Simulation summary

r2SCAN+U gives Cu5V2O9 (P-6m2, No. 187) a net magnetization per magnetic atom after relaxation of the spin directions of 0.00 Bohr magnetons.